Q: What does DFT-r2SCAN give for TiCuAgZn (F-43m)?
A: The electrons per atom (filled shells, Ti 3d) is 3.2, the band centre from the Fermi level (filled shells, Ti 3d) is -1.65 eV, the electrons per atom (filled shells, Cu 3d) is 9.7, the band centre from the Fermi level (filled shells, Cu 3d) is -3.20 eV, the electrons per atom (filled shells, Ag 4d) is 9.7 and the band centre from the Fermi level (filled shells, Ag 4d) is -5.68 eV.

Task: estimate the r²SCAN+rVV10 result for BiCs2Sb2 (No. 69).
Answer: electrons per atom (filled shells, Cs 5p) 6.0, band centre from the valence band top (filled shells, Cs 5p) -9.63 eV, electrons per atom (filled shells, Bi 6s) 1.8, band centre from the valence band top (filled shells, Bi 6s) -10.98 eV, electrons per atom (filled shells, Bi 6p) 3.6 and band centre from the valence band top (filled shells, Bi 6p) -2.19 eV

Q: What does DFT-r2SCAN give for EuGa2O(BO3)2 (C2)?
A: The electrons per atom (filled shells, Ga 4p) is 0.8, the band centre from the Fermi level (filled shells, Ga 4p) is -8.10 eV, the electrons per atom (filled shells, B 2p) is 1.0, the band centre from the Fermi level (filled shells, B 2p) is -8.95 eV, the electrons per atom (filled shells, O 2p) is 4.8 and the band centre from the Fermi level (filled shells, O 2p) is -7.10 eV.

Task: estimate the DFT-r2SCAN result for FeGa2Rh (No. 123).
Answer: electrons per atom (filled shells, Fe 3d) 6.9, band centre from the Fermi level (filled shells, Fe 3d) -2.41 eV, electrons per atom (filled shells, Rh 4d) 8.4, band centre from the Fermi level (filled shells, Rh 4d) -2.97 eV, electrons per atom (filled shells, Ga 4s) 1.0 and band centre from the Fermi level (filled shells, Ga 4s) -7.83 eV

Q: What does DFT-r2SCAN give for In2Sn (No. 225)?
A: The electrons per atom (filled shells, Sn 5p) is 2.7 and the band centre from the Fermi level (filled shells, Sn 5p) is -3.34 eV.

Task: estimate the DFT-r2SCAN result for In9Ir4Mg11 (No. 65).
Answer: electrons per atom (filled shells, Ir 5d) 8.6, band centre from the Fermi level (filled shells, Ir 5d) -2.34 eV, electrons per atom (filled shells, In 5s) 1.4, band centre from the Fermi level (filled shells, In 5s) -5.73 eV, electrons per atom (filled shells, In 5p) 2.7 and band centre from the Fermi level (filled shells, In 5p) -3.21 eV

Q: What does r²SCAN+U give for FeP2TeO8 (P-1)?
A: The electrons per atom (filled shells, Fe 3d) is 6.2, the band centre from the valence band top (filled shells, Fe 3d) is -3.15 eV, the electrons per atom (filled shells, P 3p) is 1.0, the band centre from the valence band top (filled shells, P 3p) is -6.85 eV, the electrons per atom (filled shells, Te 5s) is 1.6 and the band centre from the valence band top (filled shells, Te 5s) is -10.27 eV.

Task: estimate the DFT-r2SCAN result for YTi2Pd9 (P4/mmm).
Answer: electrons per atom (filled shells, Y 4d) 2.0, band centre from the Fermi level (filled shells, Y 4d) -2.97 eV, electrons per atom (filled shells, Ti 3d) 2.6, band centre from the Fermi level (filled shells, Ti 3d) -2.60 eV, electrons per atom (filled shells, Pd 4d) 9.3 and band centre from the Fermi level (filled shells, Pd 4d) -3.11 eV